Simulation summary

| crystal | symmetry | theory | remark | result |
|---|---|---|---|---|
| Ba5 F20 Nb3 O3 | P6$_3$/m, hexagonal | r2SCAN | - | separation of the two highest valence bands in the VBM spin channel 0.00 eV; absolute energy difference between the majority- and minority-spin VBMs 0.00 eV |
| Mg2 O6 Sc1 Ta1 | R3, rhombohedral | r2SCAN | - | second-order elastic constant C$_{11}$ 314 GPa; second-order elastic constant C$_{12}$ 127 GPa; second-order elastic constant C$_{13}$ 102 GPa; second-order elastic constant C$_{33}$ 282 GPa; second-order elastic constant C$_{44}$ 94.6 GPa; second-order elastic constant C$_{14}$ 8.0 GPa |
| Pd (111)/Ba$_2$ZnSb$_2$ (010) interface | - | r²SCAN+rVV10 | - | closest atomic contact across the interface 2.63 Å; interface dipole potential step ΔV 2.62 eV |
| Ga1 Mg2 Pd2 Sc5 | P4/mbm, tetragonal | r2SCAN | - | lightness (L*) 79; redness (a*) -2; CIELAB b* 3; C* (CIELAB color) 3 |
| Cd1 O1 | P4$_2$/mnm, tetragonal | r²SCAN shifted to the HSE06 gap | - | calculated absorption onset relative to the band gap 0.00 eV; lowest photon energy with direct absorption coefficient α$_{dir}$ ≥ 10 μm⁻¹ 1.72 eV; α$_{direct}$ at λ = 589 nm 12 per μm; theoretical maximum power conversion efficiency of a 0.5 μm thick solar cell from direct absorption 32.8 % |
| Pd1 S2 Ti1 | R$\bar{3}$m, rhombohedral | PET-OMat-S (machine-learned potential) | - | lowest optical-branch frequency at the BZ center (negative for an imaginary mode) 72.64 1/cm |
| C$_{12}$H$_{16}$Br$_2$N$_2$Na$_2$O$_7$S$_2$ | C2, monoclinic | HSE06 | - | calculated bandgap energy 4.55 eV |
| MnGeO3 | Pbca | HSEsol | in its own antiferromagnetic order | magnetization M 0.00 μ_B/atom |